Calculations on GaCaSr (space group I4mm) with r²SCAN yield an electrons per atom (filled shells, Ga 4s) of 1.7, a band centre from the Fermi level (filled shells, Ga 4s) of -5.75 eV, an electrons per atom (filled shells, Ga 4p) of 3.0 and a band centre from the Fermi level (filled shells, Ga 4p) of -1.25 eV. Calculations on Cd2Cl3F (space group C2/m) with r2SCAN+rVV10 yield an electrons per atom (filled shells, Cd 4d) of 10, a band centre from the valence band top (filled shells, Cd 4d) of -6.20 eV, an electrons per atom (filled shells, Cl 3p) of 5.6, a band centre from the valence band top (filled shells, Cl 3p) of -1.35 eV, an electrons per atom (filled shells, F 2p) of 5.8 and a band centre from the valence band top (filled shells, F 2p) of -2.45 eV. Calculations on ZnAgPtBa2 (space group P2_1/m) with r²SCAN yield an electrons per atom (filled shells, Zn 3d) of 10 and a band centre from the Fermi level (filled shells, Zn 3d) of -7.40 eV. With r²SCAN, we obtain for Hf5Ga2Sb (space group I4/mcm) an electrons per atom (filled shells, Sb 5s) of 1.4, a band centre from the Fermi level (filled shells, Sb 5s) of -10.58 eV, an electrons per atom (filled shells, Sb 5p) of 3.5 and a band centre from the Fermi level (filled shells, Sb 5p) of -3.94 eV. Calculations on Sn4GeS5 (space group I4) with r²SCAN yield an electrons per atom (filled shells, Sn 5s) of 1.9, a band centre from the valence band top (filled shells, Sn 5s) of -6.01 eV, an electrons per atom (filled shells, Sn 5p) of 1.7, an electrons per atom (filled shells, Ge 4s) of 1.9, a band centre from the valence band top (filled shells, Ge 4s) of -7.11 eV and an electrons per atom (filled shells, Ge 4p) of 1.8. With r2SCAN+U, we obtain for WNiDyNaO6 (space group P2_1) an electrons per atom (filled shells, Dy 5d) of 1.2, a band centre from the valence band top (filled shells, Dy 5d) of -3.04 eV, an electrons per atom (filled shells, Ni 3d) of 8.2, a band centre from the valence band top (filled shells, Ni 3d) of -2.40 eV, an electrons per atom (filled shells, W 5d) of 3.0 and a band centre from the valence band top (filled shells, W 5d) of -4.49 eV. With r2SCAN+U, we obtain for PuSbO5 (space group C2/c) an electrons per atom (filled shells, Sb 5p) of 1.0, a band centre from the valence band top (filled shells, Sb 5p) of -4.82 eV, an electrons per atom (filled shells, O 2p) of 4.8 and a band centre from the valence band top (filled shells, O 2p) of -2.49 eV. Calculations on Nb2V4Au3C3 (space group C2/c) with r²SCAN yield an electrons per atom (filled shells, C 2p) of 3.3 and a band centre from the Fermi level (filled shells, C 2p) of -4.53 eV. With r²SCAN, we obtain for Ni5CaAs2 (space group Immm) an electrons per atom (filled shells, Ni 3d) of 8.9, a band centre from the Fermi level (filled shells, Ni 3d) of -1.98 eV, an electrons per atom (filled shells, As 4s) of 1.7, a band centre from the Fermi level (filled shells, As 4s) of -12.50 eV, an electrons per atom (filled shells, As 4p) of 4.0 and a band centre from the Fermi level (filled shells, As 4p) of -4.92 eV. With r²SCAN, we obtain for Y2Pt3InAl4 (space group P-4m2) an electrons per atom (filled shells, In 5p) of 2.3, a band centre from the Fermi level (filled shells, In 5p) of -3.69 eV, an electrons per atom (filled shells, Al 3p) of 2.2 and a band centre from the Fermi level (filled shells, Al 3p) of -3.33 eV. Calculations on AuPd3As8 (space group R-3) with r²SCAN yield an electrons per atom (filled shells, As 4p) of 3.4 and a band centre from the Fermi level (filled shells, As 4p) of -3.72 eV. Calculations on Sn2RaCl6 (space group C2/m) with r2SCAN+rVV10 yield an electrons per atom (filled shells, Sn 5s) of 1.9, a band centre from the valence band top (filled shells, Sn 5s) of -4.29 eV, an electrons per atom (filled shells, Sn 5p) of 1.4, an electrons per atom (filled shells, Cl 3p) of 5.5 and a band centre from the valence band top (filled shells, Cl 3p) of -2.21 eV. Calculations on WNiP (space group P-62m) with r²SCAN yield an electrons per atom (filled shells, W 5d) of 5.3, a band centre from the Fermi level (filled shells, W 5d) of -3.53 eV, an electrons per atom (filled shells, Ni 3d) of 8.8, a band centre from the Fermi level (filled shells, Ni 3d) of -3.12 eV, an electrons per atom (filled shells, P 3p) of 3.6 and a band centre from the Fermi level (filled shells, P 3p) of -6.46 eV. With r2SCAN+U, we obtain for Nb2FeO6 (space group P4_2/mnm) an electrons per atom (filled shells, Fe 3d) of 6.1, a band centre from the valence band top (filled shells, Fe 3d) of -3.40 eV, an electrons per atom (filled shells, Nb 4d) of 2.5, a band centre from the valence band top (filled shells, Nb 4d) of -5.26 eV, an electrons per atom (filled shells, O 2p) of 4.9 and a band centre from the valence band top (filled shells, O 2p) of -3.92 eV. With r2SCAN+U, we obtain for Pd3MnBi2O8 (space group P-1) an electrons per atom (filled shells, Pd 4d) of 8.5, a band centre from the Fermi level (filled shells, Pd 4d) of -3.11 eV, an electrons per atom (filled shells, O 2p) of 4.9 and a band centre from the Fermi level (filled shells, O 2p) of -4.34 eV. Calculations on Rh13Mn3 (space group Amm2) with r²SCAN yield an electrons per atom (filled shells, Mn 3d) of 5.5, a band centre from the Fermi level (filled shells, Mn 3d) of -3.08 eV, an electrons per atom (filled shells, Rh 4d) of 8.2 and a band centre from the Fermi level (filled shells, Rh 4d) of -3.01 eV.